When Sr₂AgZn₄Al₃ (space group P4̄m2) is calculated with r²SCAN, the states at the Fermi level per eV per atom of its element (Sr 4d) is 0.69, the states at the Fermi level per eV per atom of its element (Ag 4d) is 0.059, the states at the Fermi level per eV per atom of its element (Zn 3d) is 0.012 and the states at the Fermi level per eV per atom of its element (Al 3p) is 0.58.